First-principles data

Ce2NdTb3N6 [C2/m] by DFT (r2SCAN) → net magnetization M excluding the 4f moments of neodymium and terbium 0.00 μB per formula unit